Computed values

Within MEAM (force field), MnCoFe6 (space group R-3m) is found to have a lowest optical phonon at the zone centre (negative if imaginary) of 128.2 cm⁻¹.
Within GFN1-xTB (tight binding), zinc-blende gallium arsenide (under uniaxial strain of +2.4% in the [110] direction) is found to have a lowest optical phonon at the zone centre (negative if imaginary) of 202.6 cm⁻¹.
delafossite copper gallium oxide (space group R-3m, no. 166) was studied in DFT (PBEsol), where its lowest optical phonon at the zone centre (negative if imaginary) equals 130.6 cm⁻¹, its mean lattice thermal conductivity at 300 K equals 27.67 W/(m K), its lattice thermal conductivity across the c axis at 300 K equals 20.85 W/(m K) and its mean lattice thermal conductivity at 300 K with a single isotope of each element equals 28.17 W/(m K).
Within BLYP, B2 CoAl (space group Pm-3m) (+2.25% uniaxial strain along [110], other dimensions held) is found to have a lowest optical phonon at the zone centre (negative if imaginary) of 262.1 cm⁻¹.
Heusler LiIrGa2 was studied in DFT (PBE), where its lowest optical phonon at the zone centre (negative if imaginary) equals 137.9 cm⁻¹.
Within DFT (PBEsol), TiS2 (space group I41/amd) is found to have a lowest optical phonon at the zone centre (negative if imaginary) of 60.86 cm⁻¹.
Within PET-OMAD-S (machine-learned potential), rhombohedral As1 B1 In1 N1 (space group R3m, no. 160) (keeping the InBNP lattice) is found to have a lowest optical phonon at the zone centre (negative if imaginary) of 102.9 cm⁻¹.
Within PET-MAD-S 1.6 (machine-learned potential), tetragonal Al1 Rh1 Ta1 Ti1 (space group P4mm, no. 99) is found to have a lowest optical phonon at the zone centre (negative if imaginary) of 105.1 cm⁻¹.
Within DFT (PBEsol), marcasite-type iron diphosphide (space group Pnnm, no. 58) is found to have a lowest optical phonon at the zone centre (negative if imaginary) of 208.3 cm⁻¹, a mean lattice thermal conductivity at 300 K of 78.61 W/(m K) and a mean lattice thermal conductivity at 300 K with a single isotope of each element of 81.11 W/(m K).
Within DFT-LDA, trigonal zirconium ditelluride (ZrTe2) (space group P-3m1, no. 164) (biaxially strained by -0.75% in the (0001) plane) is found to have a lowest optical phonon at the zone centre (negative if imaginary) of 103.8 cm⁻¹.
rhombohedral Na1 O2 Tl1 (space group R-3m, no. 166) was studied in DFT (PBEsol), where its lowest optical phonon at the zone centre (negative if imaginary) equals 132.3 cm⁻¹, its mean lattice thermal conductivity at 300 K equals 5.386 W/(m K), its lattice thermal conductivity across the c axis at 300 K equals 6.292 W/(m K), its lattice thermal conductivity along the c axis at 300 K equals 3.574 W/(m K) and its mean lattice thermal conductivity at 300 K with a single isotope of each element equals 5.392 W/(m K).
trigonal Ga2 Ni1 (space group P-3m1, no. 164) (keeping the NiAl2 lattice) was studied in DFT (PBE), where its lowest optical phonon at the zone centre (negative if imaginary) equals 69.31 cm⁻¹.
Within DFT (PBEsol), hexagonal Hf1 N2 Nb1 (space group P-6m2, no. 187) is found to have a lowest optical phonon at the zone centre (negative if imaginary) of 141.4 cm⁻¹, a resistivity from phonons at 300 K (in the basal plane) of 32.92 μΩ cm, a resistivity from phonons at 300 K (along c) of 15.49 μΩ cm, an electron-phonon coupling constant λ of 0.442 and an electrons' mean free path at 300 K of 6.092 nm.
Within DFT (PBEsol), cubic rubidium sulfide is found to have a lowest optical phonon at the zone centre (negative if imaginary) of 82.11 cm⁻¹, a mean electronic relative permittivity of 3.267, a long-wavelength refractive index (mean over directions) of 1.807 and a birefringence (extraordinary less ordinary index) of 0.000.
Within Tersoff (force field), orthorhombic Ge1 Si2 (space group Imma, no. 74) (at 1.5 gigapascals) is found to have a lowest optical phonon at the zone centre (negative if imaginary) of 159.7 cm⁻¹.
Within DFT (PBEsol), rutile zinc fluoride (space group P42/mnm, no. 136) is found to have a lowest optical phonon at the zone centre (negative if imaginary) of 61.37 cm⁻¹, a mean lattice thermal conductivity at 300 K of 7.705 W/(m K), a lattice thermal conductivity across the c axis at 300 K of 6.745 W/(m K), a lattice thermal conductivity along the c axis at 300 K of 9.625 W/(m K) and a mean lattice thermal conductivity at 300 K with a single isotope of each element of 7.786 W/(m K).
Within PET-MAD-S 1.6+D3(BJ) (machine-learned potential), ZnGeN2 (space group R-3m) (-3.6% biaxial strain in the (0001) plane, other dimensions held) is found to have a lowest optical phonon at the zone centre (negative if imaginary) of 137.4 cm⁻¹.
Within SevenNet-0 (machine-learned potential), tetragonal Cu1 Ta1 W2 (space group P4mm, no. 99) is found to have a lowest optical phonon at the zone centre (negative if imaginary) of 77.74 cm⁻¹.
W2Mo (space group P-3m1) was studied in DFT (PBEsol), where its lowest optical phonon at the zone centre (negative if imaginary) equals 158.9 cm⁻¹, its resistivity from phonons at 300 K (in the basal plane) equals 5.372 μΩ cm, its resistivity from phonons at 300 K (along c) equals 5.219 μΩ cm, its electron-phonon coupling constant λ equals 0.324 and its electrons' mean free path at 300 K equals 15.39 nm.
Within DFT (PBEsol), MoCoCu2 (space group P4mm) is found to have a lowest optical phonon at the zone centre (negative if imaginary) of 144.5 cm⁻¹, a resistivity from phonons at 300 K (in the basal plane) of 17.69 μΩ cm, a resistivity from phonons at 300 K (along c) of 31.44 μΩ cm, an electron-phonon coupling constant λ of 0.376 and an electrons' mean free path at 300 K of 6.224 nm.
As measured, unstrained PbTiO3 (P4mm) has a thermal conductivity of 2 W/(m K) (single crystal). tetragonal PTO (PbTiO3) (space group P4mm, no. 99) (biaxially strained by +1% in the (001) plane) was studied in DFT (PBEsol), where its lowest optical phonon at the zone centre (negative if imaginary) equals 74.00 cm⁻¹, its mean lattice thermal conductivity at 300 K equals 3.745 W/(m K), its lattice thermal conductivity across the c axis at 300 K equals 4.332 W/(m K) and its mean lattice thermal conductivity at 300 K with a single isotope of each element equals 3.753 W/(m K).
AlB2-type titanium diboride (space group P6/mmm, no. 191) (uniaxial strain ∥ [1-100]: +2.4%, transverse dimensions constant) was studied in r2SCAN meta-GGA, where its lowest optical phonon at the zone centre (negative if imaginary) equals 492.2 cm⁻¹, its electron-phonon coupling constant λ equals 0.124 and its electrons' mean free path at 300 K equals 36.19 nm.
Within PET-MAD-S 1.6 (machine-learned potential), rhombohedral Ni3 P2 Sn2 (space group R-3m, no. 166) is found to have a lowest optical phonon at the zone centre (negative if imaginary) of -26.88 cm⁻¹.
Within EAM (force field), purple plague (AuAl2) (space group Fm-3m) (+1.6% biaxial strain in the (110) plane) is found to have a lowest optical phonon at the zone centre (negative if imaginary) of 174.6 cm⁻¹.
WMoC (space group P3m1) was studied in PET-OMat-S (machine-learned potential), where its lowest optical phonon at the zone centre (negative if imaginary) equals 157.4 cm⁻¹.
tetragonal Hg1 Mg2 Se4 Zn1 (space group P4mm, no. 99) was studied in MACE-MPA-0 (machine-learned potential) (remark: doubtful: it relaxed to a cell whose proportions differ from the given one's by over 8%), where its lowest optical phonon at the zone centre (negative if imaginary) equals -47.53 cm⁻¹.
1T-platinum ditelluride (biaxially strained by -1% in the (10-10) plane) was studied in DFT (PBEsol), where its lowest optical phonon at the zone centre (negative if imaginary) equals 106.3 cm⁻¹.
Within MACE-MPA-0 (machine-learned potential), tetragonal Al2 Cu1 Ir1 Pt2 (space group P-4m2, no. 115) is found to have a lowest optical phonon at the zone centre (negative if imaginary) of -83.05 cm⁻¹.
Within PET-MAD-S 1.6 (machine-learned potential), tetragonal Hf1 N2 Ti1 (space group P4/nmm, no. 129) is found to have a lowest optical phonon at the zone centre (negative if imaginary) of 94.33 cm⁻¹.
Within SevenNet-0 (machine-learned potential), TiVSi4 (space group F222) is found to have a lowest optical phonon at the zone centre (negative if imaginary) of 147.8 cm⁻¹.
Within DFT (PBEsol), tetragonal Ge1 Si3 (space group P-4m2, no. 115) (+4.5% shear deformation between [110] and [001]) is found to have a lowest optical phonon at the zone centre (negative if imaginary) of 113.2 cm⁻¹.
fluorite-type lanthanum dihydride was studied in r2SCAN meta-GGA, where its lowest optical phonon at the zone centre (negative if imaginary) equals 808.6 cm⁻¹, its electron-phonon coupling constant λ equals 0.259 and its electrons' mean free path at 300 K equals 8.141 nm.